stishovite (SiO₂) (space group P4₂/mnm)
functional: DFT (PBEsol)
cell volume (6 atoms): 47.42 Å³

BeLa₂O₄ (space group P2₁/c)
functional: DFT (r2SCAN)
cell volume (28 atoms): 356.7 Å³